KMnHS in Cc, No. 9 by a study of an altermagnet's splitting in HSE06 (with r2SCAN+rVV10's k-mesh correction) -> average altermagnetic spin splitting (HSE06) 0.066 eV